SCAN+rVV10 predicts that ZrTaHf₂ [Fm3̄m] has a unit-cell volume of 323.8 Å³ and a number of formula units Z of 4.

AM05 gives cubic inverse perovskite Ca₃SiO a unit-cell volume (5 atoms) of 101.9 Å³.

DFT (r2SCAN) predicts that NaCdZn₂F₈ [I4̄] has a unit-cell volume of 296.2 Å³ and a number of formula units Z of 2.

Stillinger-Weber (force field) gives ordered Zn₀.₇₅Hg₀.₂₅S [P3m1] a unit-cell volume (8 atoms) of 168.5 Å³.

MACE-MPA-0 (machine-learned potential) predicts that BaZn₂Ni [R3̄m] has a unit-cell volume (hexagonal axes, 12 atoms) of 285.2 Å³.

MACE-MPA-0 (machine-learned potential) gives NaGaSe₂O₈ [C2/m] a unit-cell volume of 348.0 Å³ and a number of formula units Z of 2.

DFT (r2SCAN) predicts that CaCO3-IIIb [P-1] has a unit-cell volume of 233.4 Å³ and a number of atoms in the cell of 20.

DFT (r2SCAN) predicts that Y₂Rh₂Au [P4/mbm] has a unit-cell volume of 200.7 Å³ and a number of atoms in the cell of 10.